DFT (r2SCAN) predicts that InAl3P3As in P3m1 has a unit cell volume of 178.9 Å³ and a number of formula units Z of 1.
DFT (r2SCAN) gives orthorhombic Zn3AuBa2 in Fmmm a volume of the conventional unit cell of 1345 Å³, a number of formula units Z of 8 and a volume per atom of 28.03 Å³.
DFT (r2SCAN) gives DyTl in Pm-3m a volume of the unit cell (Z = 1) of 53.34 Å³ and a volume per atom of 26.67 Å³.
DFT (r2SCAN) predicts that monoclinic ZrCu2BeS4 in C2 has a cell volume V of 295.3 Å³ and a number of atoms in the cell of 16.
Stillinger-Weber (force field) predicts that Hg2SeTe in P-4m2 has a unit cell volume of 123.4 Å³ and a number of formula units Z of 1.
r2SCAN+rVV10 gives Au a cell volume (4 atoms) of 68.92 Å³.
DFT (r2SCAN) gives monoclinic AlNaK2H5 in Cm a unit cell volume of 1070 Å³ and a number of atoms in the cell of 72.
DFT-PBE predicts that rock-salt ScSb in Fm-3m has a volume of the conventional unit cell of 203.3 Å³ and a number of atoms in the cell of 8.
DFT (r2SCAN) predicts that Nb2RuIr in P4/mmm has a unit-cell volume of 63.36 Å³ and a number of atoms in the cell of 4.
PET-OMat-S (machine-learned potential) predicts that rhombohedral AuNa3Se2 in R-3c has a unit cell volume (hexagonal axes) of 964.3 Å³ and a number of atoms in the cell of 36.
r2SCAN+rVV10 gives Tl2IF in R-3m a cell volume (hexagonal axes) of 351.8 Å³ and a number of atoms in the cell of 12.
DFT-PBEsol gives tetragonal InV2FeN in P4/mmm a cell volume V of 60.74 Å³ and a number of formula units Z of 1.
DFT (r2SCAN) predicts that orthorhombic ScAgSe2 in Ama2 has a unit cell volume (32 atoms) of 885.7 Å³.
r2SCAN+SOC predicts that hexagonal Au2Hf in P6/mmm has a unit cell volume of 54.37 Å³ and a number of atoms in the cell of 3.
WC gives tetragonal TiZrO4 in P-4m2 a unit-cell volume (6 atoms) of 62.64 Å³ and a volume per atom of 10.44 Å³.
r2SCAN+rVV10 gives orthorhombic InBrCl2 in Cccm a volume of the conventional unit cell (64 atoms) of 1788 Å³.
DFT (r2SCAN) gives monoclinic Fe2BaTeSe2 in Pm a unit cell volume (Z = 2) of 326.5 Å³.
DFT (r2SCAN) predicts that hexagonal Zn6TiSc2 in P6/mmm has a volume of the unit cell (9 atoms) of 147.2 Å³.
hybrid DFT (HSE06) gives orthorhombic Hf2PbCaO6 in Imm2 a volume of the unit cell (Z = 2) of 268.1 Å³.
hybrid DFT (HSE06) gives InAl2N3 in P3m1 a cell volume V (12 atoms) of 144.0 Å³ and a volume per atom of 12.00 Å³.
SevenNet-0 (machine-learned potential) predicts that RbCdCO3F in P-6m2 has a volume of the conventional unit cell (Z = 1) of 106.4 Å³.
r2SCAN+U+rVV10 gives tetragonal Cu2Ca3O4Br2 in I4/mmm a unit-cell volume of 346.1 Å³ and a number of atoms in the cell of 22.
DFT (r2SCAN) predicts that orthorhombic V3B in Cmcm has a volume of the conventional unit cell of 178.6 Å³ and a number of atoms in the cell of 16.
r2SCAN+D3(BJ) predicts that CaThI6 in C2/m has a cell volume V of 714.6 Å³, a number of atoms in the cell of 16 and a volume per atom of 44.66 Å³.